Sc3C2 (scandium carbide) in R-3c
functional: DFT (r2SCAN)
absorption cross section per unit volume of a small sphere in water from 400 to 700 nm: 17 μm²/μm³
absorption cross section per unit volume of a small sphere in water from 700 to 1350 nm: 5.5 μm²/μm³

Cu3GeSe3S in Cm
functional: DFT (r2SCAN)
absorption cross section per unit volume of a small sphere in water from 400 to 700 nm: 11 μm²/μm³
absorption cross section per unit volume of a small sphere in water from 700 to 1350 nm: 13 μm²/μm³

VTiGeN in P-3m1
functional: DFT (r2SCAN)
absorption cross section per unit volume of a small sphere in water from 400 to 700 nm: 17 μm²/μm³
absorption cross section per unit volume of a small sphere in water from 700 to 1350 nm: 5.1 μm²/μm³

BaLaNi4Si2 (barium lanthanum nickel silicide) in P-6m2
functional: DFT (r2SCAN)
absorption cross section per unit volume of a small sphere in water from 400 to 700 nm: 22 μm²/μm³
absorption cross section per unit volume of a small sphere in water from 700 to 1350 nm: 6.3 μm²/μm³